Compound, Symmetry, Method, Result
CaIr, P63/mmc, r2SCAN meta-GGA, cell volume V 96.92 Å³; number of formula units Z 2
NbMn4Ir, F-43m, r2SCAN meta-GGA, cell volume V (Z = 4) 330.5 Å³
tetragonal Rb2S, P42/mnm, HSE06 hybrid DFT, cell volume V 285.1 Å³; number of formula units Z 2
cubic Ga2Lu6N, Fm-3m, DFT (PBEsol), cell volume V (36 atoms) 755.7 Å³; volume per atom 20.99 Å³
Sr2CoMoO6, I4/m, DFT (PBEsol), cell volume V 239.1 Å³; number of formula units Z 2; volume per atom 11.96 Å³
cubic SnAgPt2, Fm-3m, DFT-LDA, cell volume V 258.6 Å³; number of formula units Z 4
GdGaO3, Pm-3m, mBEEF, cell volume V 55.70 Å³; number of atoms in the cell 5
rhombohedral ZrTi5MoN7, R3m, SevenNet-l3i5 (machine-learned potential), "cell volume V (hexagonal axes, 42 atoms) 425.3 Å³; volume per atom 10.13 Å³"
trigonal Zr6C, P-31m, DFT (PBEsol), cell volume V 143.1 Å³; number of formula units Z 1
AcAlTe2, P21/m, DFT (PBEsol), cell volume V 240.9 Å³; number of atoms in the cell 8; volume per atom 30.11 Å³
tetragonal AlLaSrO4, I4mm, r2SCAN+U, cell volume V (14 atoms) 177.4 Å³
LaEuO2Se, Cmcm, r2SCAN meta-GGA, cell volume V 397.8 Å³; number of atoms in the cell 20; volume per atom 19.89 Å³
rhombohedral Ba2BN2Br, R-3m, PET-OMAD-S (machine-learned potential), cell volume V (hexagonal axes) 447.2 Å³; number of atoms in the cell 18
tetragonal Cu2Sc, I4/mmm, DFT (PBE), cell volume V (Z = 2) 90.86 Å³
antiperovskite Ca3SnO, Pm-3m, r2SCAN+rVV10, cell volume V (Z = 1) 110.5 Å³
ω-Zr, P6/mmm, r2SCAN meta-GGA, cell volume V 69.45 Å³; number of atoms in the cell 3
V2PdAu5, I4/mmm, DFT (PBEsol), cell volume V (Z = 2) 258.3 Å³; volume per atom 16.15 Å³
C15 LaRh2, Fd-3m, vdW-DF2, cell volume V (Z = 8) 501.4 Å³; volume per atom 20.89 Å³
hexagonal NiS, P63/mmc, PET-OMat-S (machine-learned potential), cell volume V 184.7 Å³; number of formula units Z 6; volume per atom 15.40 Å³
orthorhombic AuCdCsS2, Cmme, optB86b-vdW, cell volume V (20 atoms) 555.4 Å³; volume per atom 27.77 Å³
CuNi7Ta16O48, P-1, HSE06 hybrid DFT, cell volume V 815.0 Å³; number of atoms in the cell 72
tetragonal ZnLaGe, P4/nmm, DFT (PBEsol), cell volume V (Z = 2) 138.9 Å³
Li3ScBi2, Pn-3m, r2SCAN+rVV10, cell volume V (12 atoms) 299.6 Å³; volume per atom 24.97 Å³
orthorhombic Ru6V5Mg, Immm, r2SCAN meta-GGA, cell volume V 322.6 Å³; number of formula units Z 2
tetragonal Nb2La3N5Se2, I4/mmm, r2SCAN meta-GGA, cell volume V (Z = 2) 407.8 Å³
trigonal Cd2SSe, P3m1, DFT (PBEsol), cell volume V (8 atoms) 211.9 Å³
CaCdF4, R-3m, DFT (PBEsol), "cell volume V (hexagonal axes, Z = 3) 236.5 Å³"
wulfenite (MoPbO4), -, DFT (PBEsol), cell volume V (Z = 4) 352.6 Å³
monoclinic Sn11Si, C2, HSE06 hybrid DFT, cell volume V (Z = 2) 710.6 Å³; volume per atom 29.61 Å³
Sr4Zn3Ga, Pmm2, HISS, cell volume V 259.7 Å³; number of formula units Z 1
LiAlSi, F-43m, r2SCAN meta-GGA, cell volume V 207.2 Å³; number of formula units Z 4; volume per atom 17.27 Å³
triclinic In2CdTeSSe2, P1, BLYP+D3(BJ), cell volume V 205.9 Å³; number of atoms in the cell 7